* Al₂O₃–SiO₂–TiO₂ glass (29.9 mol% Al₂O₃, 58.4 mol% SiO₂, 11.7 mol% TiO₂): r2SCAN (remark: a learned potential made the glass) energy of formation (E_form) -3.012 eV per atom
* amorphous Ge26Sb6Se68: r²SCAN+D3 (remark: a learned potential made the glass) energy of formation (E_form) -0.173 eV per atom